With r2SCAN, we obtain for EuSiN2 (P21/c) a unit cell volume of 215.7 Å³, a number of atoms in the cell of 16 and a volume per atom of 13.48 Å³.